Calculated properties

| compound | space group | case | theory | result |
|---|---|---|---|---|
| tetragonal CrFe2Ru | P4/mmm | - | r2SCAN | states at the Fermi level 0.96 per eV per atom |
| Rb3(B12H12)Br | R-3m | electrons | r²SCAN + spin-orbit coupling | highest power factor over relaxation time (300 K) 2.7 ×10¹⁰ W/(m K² s); highest power factor over relaxation time (600 K) 9.2 ×10¹⁰ W/(m K² s); highest power factor over relaxation time (900 K) 19 ×10¹⁰ W/(m K² s) |